First-principles data

1. C$_{12}$H$_{14}$N$_2$O$_4$SZn (space group P$\bar{1}$, triclinic): r2SCAN+rVV10 d$_{NN}$(H–O) 0.98 Å, d$_{NN}$(H–C) 1.08 Å, d$_{NN}$(N–C) 1.33 Å, distance between nearest carbon atoms 1.38 Å, d$_{NN}$(O–S) 1.53 Å, d$_{NN}$(Zn–O) 1.96 Å
2. ε-Fe$_2$C (space group P$\bar{3}$1m, trigonal): r2SCAN d$_{NN}$(Fe–C) 1.92 Å
3. BaPbSnCl$_6$ (space group P4$_2$nm, tetragonal): r2SCAN+rVV10 d$_{NN}$(Sn–Cl) 2.82 Å, d$_{NN}$(Pb–Cl) 2.88 Å, d$_{NN}$(Ba–Cl) 3.01 Å
4. YScAu (space group Pnma): r2SCAN d$_{NN}$(Sc–Au) 2.72 Å, d$_{NN}$(Y–Au) 2.92 Å
5. Rb$_3$Tl$_3$AgCl$_8$ (space group C2/m, monoclinic): r2SCAN+rVV10 d$_{NN}$(Ag–Cl) 2.46 Å, d$_{NN}$(Tl–Cl) 3.16 Å, d$_{NN}$(Rb–Cl) 3.19 Å
6. YRuZn$_2$ (space group P2$_1$/m, monoclinic): r2SCAN distance between nearest zinc atoms 2.53 Å, d$_{NN}$(Ru–Zn) 2.61 Å, d$_{NN}$(Y–Ru) 2.70 Å
7. Cs$_3$Co$_2$Cl$_8$ (space group R$\bar{3}$m, rhombohedral): r2SCAN+U+rVV10 d$_{NN}$(Co–Cl) 2.22 Å, d$_{NN}$(Cs–Cl) 3.39 Å
8. AgPSe$_3$ (space group C2/m, monoclinic): r2SCAN+rVV10 d$_{NN}$(P–Se) 2.16 Å, d$_{NN}$(Ag–Se) 2.75 Å